{"formula": "magnesium gallium germanide (MgGa2Ge2)", "sg": "P-3m1", "xc": "DFT-r2SCAN", "mean Mg Bader volume [Å^3]": 7.3, "mean Ga Bader volume [Å^3]": 17.9, "mean Ge Bader volume [Å^3]": 28.5}
{"formula": "CuSO4·H2O", "sg": "P-1", "xc": "DFT-r2SCAN", "splitting between the top valence band and the next same-spin band [eV]": 0.11}